DFT results

| crystal | space group | functional | remark | result |
|---|---|---|---|---|
| UGe2 (uranium digermanide) | No. 65 | DFT-r2SCAN | - | magnetic moment 0.00 μB/formula unit |
| Cu2RuBr6 | No. 148 | rVV10 | another spin order may be lower | magnetic moment per formula unit 1.98 μB |
| Ni7Zn3 | C2/m | HISS | doubtful: the run may have ended in a false, metastable or unconverged electronic or spin state | total magnetic moment per formula unit 3.67 μB |
| ZrPtGa | No. 216 | DFT-r2SCAN | - | total magnetic moment 0.98 μB per formula unit |
| Mn2FeZn | No. 129 | DFT-r2SCAN | - | magnetic moment 0.00 μB/formula unit |
| Ba2Ac4CoIn2 | No. 71 | DFT-r2SCAN | the magnetic order is undecided | net moment per formula unit 0.00 μB |
| K5CoSeO2 | No. 123 | LDA+U | other calculations of this phase find no net moment | net magnetic moment 2.00 μB per formula unit |
| Zr4Fe2IrRh | No. 123 | DFT-r2SCAN | another spin order may be lower | magnetic moment per formula unit 2.19 μB |
| C22H24N4NiO8 | No. 2 | r²SCAN+rVV10 | - | net magnetic moment 2.00 μB per formula unit |
| Mn2NiAl | No. 119 | DFT-r2SCAN | - | total spin moment 0.86 μB per formula unit |
| RbGaMnO4 | No. 44 | DFT-r2SCAN | another spin order may be lower | total magnetization per formula unit 3.00 μ_B |
| ZnPoO3 | P4mm | r²SCAN+D4 | - | total spin moment per formula unit 0.00 μB |